orthorhombic GdHfO₂N [Pnma] by r²SCAN -> unit cell volume 262.0 Å³, number of formula units Z 4
cubic KNaLiAlH₆ [F-43m] by r²SCAN -> unit cell volume 430.3 Å³, number of formula units Z 4
tetragonal Pb₂SSe [P4/mmm] by r²SCAN -> unit cell volume 112.5 Å³, number of formula units Z 1
gamma′-Ni3Al [Pm-3m] by GGA-PBEsol -> unit cell volume 43.57 Å³, number of formula units Z 1
triclinic Hg₂B₂F₇ [P-1] by r2SCAN+rVV10 -> unit cell volume (Z = 1) 161.3 Å³
monoclinic Ag₂Cu₅ [C2/c] by r²SCAN -> unit cell volume 370.4 Å³, number of atoms in the cell 28, volume per atom 13.23 Å³
monoclinic AlAsS₂ [P2/c] by OFR2 -> unit cell volume (Z = 2) 153.5 Å³, volume per atom 19.19 Å³
monoclinic Cr₅Te₆Se₂ [C2/m] by MACE-MPA-0 (machine-learned potential) -> unit cell volume 651.4 Å³, number of formula units Z 2, volume per atom 25.06 Å³
LiMn3Pt4Sn4 [P-43m] by SevenNet-l3i5 (machine-learned potential) -> unit cell volume 240.7 Å³, number of atoms in the cell 12
triclinic CoMo₃Sb₄O₄F₃₆ [P1] by r2SCAN+rVV10 -> unit cell volume (48 atoms) 669.6 Å³, volume per atom 13.95 Å³
orthorhombic PdPBr [P2₁2₁2₁] by GGA-PBE -> unit cell volume 262.2 Å³, number of atoms in the cell 12
tetragonal Mg₄Zn₅Ga₄Sn₂O₁₈F₂ [I-4] by r²SCAN -> unit cell volume (Z = 4) 1529 Å³